PBEsol predicts that Pb substituting for Ag in Pt2AgB (P21/m) (1 in 8) has a substitution energy of 0.6 eV.

r²SCAN+SOC predicts that the (10-10) surface plane of hexagonal AgInSr (P-62m, hexagonal) (t_film = 6.7 Å) (remark: doubtful: it includes the strain energy of another functional's geometry) has a surface energy of 0.7 J/m2.

r2SCAN predicts that orthorhombic Al2CuN4P (Pnma, orthorhombic) has a shear modulus of 104 GPa and a Young's modulus of 268 GPa.

PBEsol+DMFT at 600 K predicts that trigonal Co2O6V (P-31m, trigonal) (double counting: following, bands: pbesol, kelvin: 600) has a magnetic ions' share of the states at the poorer edge of the gap by DMFT, taken as 0 if there is no gap or a wide band sets it of 0.00 %.

r²SCAN+U and HSE06 gives rhombohedral BiInNi2O6 (R3, rhombohedral) a largest shear thickness coupling k2 of 2.4 %, a largest clamped film e31f of 0.60 C/m² and a largest harvesting figure of 3.4 GPa.

r2SCAN gives tetragonal MnPd2Rh5 (I4/mmm, tetragonal) a field gradient Vzz (Mn) of -0.07 ×10²¹ V/m², a field gradient's asymmetry (Mn) of 0.14, a quadrupole coupling size (Mn) of 0.537 MHz, a highest NQR line (Mn) of 0.161 MHz, a field gradient Vzz (Pd) of 0.75 ×10²¹ V/m² and a field gradient's asymmetry (Pd) of 0.88.

r²SCAN+rVV10 with HSE06 band edges predicts that a native Cd interstitial in cubic Cd3MgTe4 (P-43m, cubic) (remark: further charges may be stable) has a transition level above valence band (+1/0) of 1.65 eV and a transition level below conduction band (+1/0) of 0.34 eV.

r²SCAN+rVV10 predicts that La5AlSe4 (I4/m) has a shear modulus of 35.4 GPa, a Young's modulus of 90.2 GPa, a Poisson ratio of 0.27, a density of 5.91 g/cm³, a hydrostatic bulk modulus of 66.1 GPa and a universal anisotropy index of 2.1.

r²SCAN+rVV10 with HSE06 band edges predicts that zinc telluride (110)/scandium niobate (110) has a valence offset (film less substrate) of 3.23 eV and a conduction offset (film less substrate) of 0.126 eV.

r²SCAN shifted to the HSE06 gap predicts that ScVO4 (C2/m) has a refractive index at long wavelengths of 2.18, an electronic permittivity of 4.75, a refractive index at 589 nm of 2.28, a birefringence at long wavelengths of 0.158, a birefringence at 589 nm of 0.211 and a Abbe number of 16.

r²SCAN+rVV10 predicts that GaSO3Cl2F (P1) has a calculated band gap of 5.1 eV.

r2SCAN predicts that cubic BaCaPd4 (F-43m, cubic) has a nearest neighbours (Pd–Pd) of 2.76 Å, a nearest neighbours (Ba–Pd) of 3.26 Å and a nearest neighbours (Ca–Pd) of 3.26 Å.

r²SCAN+rVV10 predicts that the random-alloy phase of CdxAg1−xS (x = 0.938) (P63mc, hexagonal) has a mixing energy of 13.9 meV/atom, an interaction parameter of 0.475 eV per shared site, a net spin moment of 0.02 μB/atom, a density of 4.81 g/cm³ and a volume above Vegard's law of 0.2 %.

r²SCAN+rVV10 predicts that tetragonal AgCl2F2 (P4/mbm, tetragonal) has a net moment of 0.0 μB/atom.

PET-MAD-S 1.6 (machine-learned potential) predicts that orthorhombic CuSe3SrY (Cmcm, orthorhombic) has a lowest optical phonon at the zone centre (negative if imaginary) of 47.83 cm⁻¹.

r2SCAN gives tetragonal B8Ru7Sr2 (P42/m, tetragonal) a shear modulus of 112 GPa, a Young's modulus of 283 GPa, a Poisson ratio of 0.27, a density of 7.64 g/cm³, a hydrostatic bulk modulus of 205 GPa and a universal anisotropy index of 0.03.

r2SCAN gives La3NiPd2Sn3 (P-62m) (remark: metallic, and in good metals electrons carry most of the heat) an electronic thermal conductivity by Wiedemann Franz at 300 K of 17 W/(m K), a bulk over shear modulus of 2.06, a longitudinal sound speed of 4.17 km/s, a transverse sound speed of 2.27 km/s, a mean sound speed of 2.53 km/s, a Debye temperature of 263 K and a minimum lattice thermal conductivity of 0.59 W/(m K).

r²SCAN+rVV10 shifted to the HSE06 gap gives monoclinic Br8Cd3Na2 (C2/m, monoclinic) a refractive index at long wavelengths of 1.89, an electronic permittivity of 3.57, a refractive index at 589 nm of 1.94, a birefringence at long wavelengths of 0.017, a birefringence at 589 nm of 0.019 and a Abbe number of 26.

r2SCAN gives the (001) surface plane of monoclinic potassium hydroxide (P21/c, monoclinic) (terminated by H over O, from the bulk band edges) a surface electron affinity of 0.1 eV.

r2SCAN predicts that Ag2Au5Al (Pbam) has a resistivity times mean free path along worst axis of 13.8 ×10⁻¹⁶ Ω m².

r2SCAN gives orthorhombic GaNOZn (Pmc21, orthorhombic) a largest longitudinal e of 1.10 C/m², a largest longitudinal d of 5.8 pC/N, a largest shear d of 8.4 pC/N, a size of hydrostatic d of 0.6 pC/N, a largest longitudinal g of 56.9 mV m/N and a largest thickness coupling k2 of 4.4 %.

r2SCAN gives half-Heusler TiPdSn (F-43m) a volume of 20 Å³/atom.

r2SCAN predicts that monoclinic Au2Ca2La (P21/m, monoclinic) has a field gradient Vzz (La) of 15.3 ×10²¹ V/m², a field gradient's asymmetry (La) of 0.24, a quadrupole coupling size (La) of 76.3 MHz and a highest NQR line (La) of 16.2 MHz.

r2SCAN gives TaNb6Al (Cmmm) a volume of 18 Å³/atom.